PET-OMAD-S (machine-learned potential) gives cuprous tetrachloroaluminate in I-4 a volume of the conventional unit cell (Z = 2) of 295.6 Å³ and a volume per atom of 24.64 Å³. rigid-ion Morse (force field) gives ZnSnO3 in C2/m a volume of the conventional unit cell of 242.5 Å³, a number of formula units Z of 4 and a volume per atom of 12.12 Å³. r2SCAN+rVV10 gives Zn2Pb2SeS3 in Pm a volume of the conventional unit cell of 194.7 Å³, a number of atoms in the cell of 8 and a volume per atom of 24.34 Å³. LDA gives HfZrCN in Cm a volume of the conventional unit cell of 283.5 Å³, a number of formula units Z of 6 and a volume per atom of 11.81 Å³. LDA gives In2GeS in R3m a volume of the conventional unit cell (hexagonal axes, 12 atoms) of 323.4 Å³. r2SCAN+SOC gives Cu2SiSe3 in Imm2 a volume of the conventional unit cell of 248.6 Å³, a number of atoms in the cell of 12 and a volume per atom of 20.72 Å³. LDA predicts that ordered Mg0.5Cd0.5S in P3m1 has a volume of the conventional unit cell of 184.2 Å³ and a number of atoms in the cell of 8. PBEsol predicts that VCr3Mo2Ge2 in C2 has a volume of the conventional unit cell of 206.9 Å³ and a number of atoms in the cell of 16.